First-principles data

Calculations on La₂O₂S (0001) [P-3m1] covered by CdBr₂ (0001) [P6₃mc] [4H polytype] with r2SCAN+rVV10 yield a work of separation of 0.330 J/m², a shortest distance across of 3.43 Å and an interface dipole of -0.217 eV.
With r2SCAN, we obtain for CaB₂C₂ (No. 140) a r2SCAN gap without the coupling of 0.67 eV.
Calculations on CsMgTiI6 (C2) with r2SCAN+U+rVV10 yield a field gradient Vzz (Cs) of -5.21 ×10²¹ V/m², a field gradient's asymmetry (Cs) of 0.01, a quadrupole coupling size (Cs) of 0.432 MHz, a highest NQR line (Cs) of 0.093 MHz, a field gradient Vzz (Mg) of -0.08 ×10²¹ V/m² and a field gradient's asymmetry (Mg) of 0.84.
Calculations on Ti₂AlN MAX phase with r2SCAN yield a mean linear thermal expansion at 300 K of 7.3 ppm/K, a mean linear thermal expansion from 300 to 1000 K of 8.6 ppm/K, a fully quasi harmonic thermal expansion at 300 K of 7.5 ppm/K, an electrons part of thermal expansion of 0.1 ppm/K, a mean Gruneisen parameter at 300 K of 1.41 and a thermal pressure at 300 K of 3.6 MPa/K. Measurements on it find a linear thermal expansion coefficient of 8.8 10⁻⁶/K (211 MAX phase, polycrystal, dilatometry).